Computed values

compound & space group & functional & cell volume V [Å³] & number of atoms in the cell \\
\hline
NpLiBr5 & C2/c & r²SCAN+U & 1016 & 28 \\